crystal; symmetry; functional; remark; result
Cu₃Mo; Fm-3m, No. 225; PET-OMAD-S (machine-learned potential); -; unit cell volume (Z = 4) 198.9 Å³
SnTeO₄F₂; P2/c, No. 13; r²SCAN+rVV10; -; "conventional cell volume 194.9 Å³; number of atoms in the cell 16; volume per atom 12.18 Å³"
RbMgBiBr6; P312; r²SCAN; -; "cell volume V 340.2 Å³; number of formula units Z 1; volume per atom 37.80 Å³"
In₄AgHf₅; P4/mmm, No. 123; PET-OMat-S (machine-learned potential); -; "unit-cell volume 212.4 Å³; number of formula units Z 1"
Mg5In3; Fmmm; r²SCAN; -; unit cell volume (32 atoms) 721.0 Å³
Sn₂Si₃CGe₄; Imm2, No. 44; GFN1-xTB (tight binding); -; unit cell volume (Z = 2) 433.3 Å³
CrSi2; P4/mmm; PET-OMat-S (machine-learned potential); not the ground state; "unit cell volume 40.85 Å³; number of atoms in the cell 3"
oxygen difluoride; Aea2, No. 41; rev-vdW-DF2; -; "cell volume V 191.4 Å³; number of formula units Z 4"
Pt₂ReSc₈; C2/m, No. 12; r²SCAN; -; conventional cell volume (22 atoms) 454.7 Å³
scheelite hafnium germanate; -; PBEsol; -; "cell volume (Z = 4) 244.8 Å³; volume per atom 10.20 Å³"
PtTaSi; Pnma, No. 62; PET-OMat-S (machine-learned potential); -; unit-cell volume (Z = 4) 183.6 Å³
Al₃YN₄; Cmmm, No. 65; PBE; -; volume of the conventional unit cell (Z = 2) 162.2 Å³
TiCdCs₂Se₄; C2/c, No. 15; r²SCAN; -; "unit-cell volume 2256 Å³; number of atoms in the cell 64"
RuFe3C4; R3; PBEsol; -; "unit cell volume (hexagonal axes) 209.8 Å³; number of formula units Z 3; volume per atom 8.743 Å³"
AgCu₂Lu₃O₆; C2/m, No. 12; PBEsol; -; "unit cell volume 351.9 Å³; number of formula units Z 2"
Ta₄Zr₃HfN₄; I4mm, No. 107; BEEF-vdW; -; "unit cell volume 349.5 Å³; number of atoms in the cell 24; volume per atom 14.56 Å³"
Hg₆S₃SeTe₂; P3m1, No. 156; Stillinger-Weber (force field); -; unit cell volume (12 atoms) 337.7 Å³
trivanadium silicide; Fm-3m, No. 225; r²SCAN; -; "volume of the unit cell (16 atoms) 204.8 Å³; volume per atom 12.80 Å³"
spinel cadmium ferrite; -; r²SCAN+rVV10; -; unit cell volume (56 atoms) 655.2 Å³
cesium antimony bromide; P-3m1, No. 164; HSE06; -; "unit cell volume 561.5 Å³; number of atoms in the cell 14"
CaO2; Cmcm; TM; -; "unit cell volume 166.0 Å³; number of atoms in the cell 12; volume per atom 13.83 Å³"
BaNaAs; P-62m, No. 189; r²SCAN; -; "unit-cell volume 272.8 Å³; number of atoms in the cell 9"
MoYN₃; P2₁/m, No. 11; r²SCAN; -; "unit cell volume 153.5 Å³; number of formula units Z 2"
Ga₂In₂PSbAs₂; C2, No. 5; CHGNet 0.3.0 (machine-learned potential); -; "cell volume (16 atoms) 432.1 Å³; volume per atom 27.01 Å³"